Q: What does hybrid DFT (HSE06) give for V2MoSe6 in C2/m?
A: The sizes of the largest moments within atomic spheres (V) is 1.19 μB.